Simulation summary

Within r2SCAN with HSE06 band edges, a Li dopant on a Mg site in monoclinic Ba2Mg3F10 [C2/m] (4i site, fractional coordinates 0.32, 0, 0.98, growth regime where this defect forms most readily) (remark: further charges may be stable) is found to have a formation energy with Fermi level in mid gap of -1.56 eV.